* Ba2In7Sn (space group P-4m2, tetragonal): r²SCAN (ρλ)_max (worst transport axis) 108 ×10⁻¹⁶ Ω m²
* Ca3Au4Zn4 (space group Immm, orthorhombic): r²SCAN (ρλ)_max (worst transport axis) 20.7 ×10⁻¹⁶ Ω m²
* Y5Ru2Au (space group I4/mcm, tetragonal): r²SCAN (ρλ)_max (worst transport axis) 35.0 ×10⁻¹⁶ Ω m²
* NiPd4Zn (space group P4/mmm, tetragonal): r²SCAN (ρλ)_max (worst transport axis) 15.5 ×10⁻¹⁶ Ω m²
* Sc2Co17C2 (space group C2/m): r²SCAN (ρλ)_max (worst transport axis) 18.4 ×10⁻¹⁶ Ω m², spin polarisation of the current 47 %
* LaPtAuIn2 (space group P4/nmm, tetragonal): r²SCAN (ρλ)_max (worst transport axis) 36.5 ×10⁻¹⁶ Ω m²
* Hf3WAl8 (space group R3m, rhombohedral): r²SCAN (ρλ)_max (worst transport axis) 21.2 ×10⁻¹⁶ Ω m²
* Y6BS5 (space group C2/m): r²SCAN (ρλ)_max (worst transport axis) 19.1 ×10⁻¹⁶ Ω m²
* AgZnGa2 (space group P4/mmm, tetragonal): r²SCAN (ρλ)_max (worst transport axis) 8.40 ×10⁻¹⁶ Ω m²
* ZnGa4Al (space group C2/c, monoclinic): r²SCAN (ρλ)_max (worst transport axis) 11.8 ×10⁻¹⁶ Ω m²
* Sc2Co3Al9 (space group Cmcm, orthorhombic): r²SCAN (ρλ)_max (worst transport axis) 33.5 ×10⁻¹⁶ Ω m²
* ScHf2Sb (space group Cmcm, orthorhombic): r²SCAN (ρλ)_max (worst transport axis) 35.0 ×10⁻¹⁶ Ω m²